{"compound": "CuTlK2F6", "space_group": "#225", "method": "r2SCAN", "net magnetic moment [μB/atom]": 0.00}
{"compound": "InNi4Se8", "space_group": "#216", "method": "r2SCAN", "net magnetic moment [μB/atom]": 0.22}
{"compound": "CuCsBr3", "space_group": "#20", "method": "r²SCAN+rVV10", "net magnetic moment [μB/atom]": 0.00}
{"compound": "Mn2CoPo3", "space_group": "P63/mmc", "method": "r2SCAN", "net magnetic moment [μB/atom]": 1.83}
{"compound": "Cu3YPbBa2O7", "space_group": "#8", "method": "r2SCAN", "net magnetic moment [μB/atom]": 0.00}
{"compound": "RuCo3Hf2", "space_group": "#194", "method": "r2SCAN", "net magnetic moment [μB/atom]": 0.00}
{"compound": "FeKO6Br", "space_group": "#149", "system": "at a pressure of 5 GPa", "method": "PBEsol", "net magnetic moment [μB/atom]": 0.22}
{"compound": "SnHfSe4", "space_group": "#164", "method": "HSE06+D3", "net magnetic moment [μB/atom]": 0.00}
{"compound": "Ta3Tl2HS6", "space_group": "#193", "method": "r²SCAN+rVV10", "net magnetic moment [μB/atom]": 0.00}
{"compound": "Sr9Bi2Te6", "space_group": "P-3m1", "method": "r²SCAN+rVV10", "net magnetic moment [μB/atom]": 0.00}
{"compound": "Sn2Fe5Si", "space_group": "#65", "method": "r2SCAN", "remark": "not the ground state; doubtful: it relaxed to a cell whose proportions differ from the given one's by over 8%", "net magnetic moment [μB/atom]": 1.21}
{"compound": "Ni4CoY2Si3", "space_group": "#115", "system": "uniaxially strained by +2% along [100]", "method": "LDA (VWN)", "net magnetic moment [μB/atom]": 0.19}